1. ZrTiFeAl3 (R3m): AM05 (remark: another spin order may be lower) total spin moment 1.48 μB per formula unit